DFT results

formula, space group, functional, remark, result
B20 RhSn, -, LDA, -, unit-cell volume (8 atoms) 132.2 Å³
Ag2ZnSn, Cmmm, HSE06, doubtful: it relaxed to a cell whose proportions differ from the given one's by over 8%, unit cell volume 153.9 Å³; number of formula units Z 2
tetragonal AsCu₂Ni₂P, P4mm, PET-OMat-S (machine-learned potential), -, unit cell volume 77.43 Å³; number of atoms in the cell 6
tetragonal CaCdFP, P4/nmm, PET-MAD-S 1.6 (machine-learned potential), -, unit-cell volume (Z = 2) 148.2 Å³
cubic Ba₂IrO₆Sn, Fm-3m, r2SCAN, -, unit cell volume (40 atoms) 543.2 Å³
monoclinic CoCr₂SSe₃, Cm, r2SCAN, -, volume of the conventional unit cell (Z = 2) 257.0 Å³
trigonal C₃GeSi₃Sn, P3m1, LDA, -, cell volume V 108.7 Å³; number of atoms in the cell 8; volume per atom 13.59 Å³
monoclinic Bi₂Ge₃Se₆, Cm, r2SCAN+D4, -, volume of the conventional unit cell (Z = 2) 569.6 Å³
orthorhombic Al₅Ca₂Zn₃, Ibam, r2SCAN, -, cell volume V 778.0 Å³; number of atoms in the cell 40
rhombohedral AgTaO₃ (silver tantalate), R-3c, LDA, -, unit cell volume (hexagonal axes) 348.4 Å³; number of formula units Z 6; volume per atom 11.61 Å³
orthorhombic AgAuCl₂Cs₂F₄, Fmmm, HSE06, -, unit cell volume 980.8 Å³; number of atoms in the cell 40; volume per atom 24.52 Å³
tetragonal Cd₅S₂Se₂Te, I-4m2, PET-OMat-S (machine-learned potential), -, volume of the unit cell 590.3 Å³; number of formula units Z 2
rhombohedral CoCu₃Mg₂, R-3m, PBEsol, -, cell volume (hexagonal axes) 243.6 Å³; number of atoms in the cell 18
monoclinic CsIrO₈P₂, C2/m, HSE06, -, unit cell volume 374.9 Å³; number of formula units Z 2
tetragonal AuTa₄, I4/m, r2SCAN+SOC, -, unit cell volume 178.0 Å³; number of atoms in the cell 10
Zr2CuSe4, Fd-3m, PET-OMAD-S (machine-learned potential), -, unit-cell volume 1254 Å³; number of formula units Z 8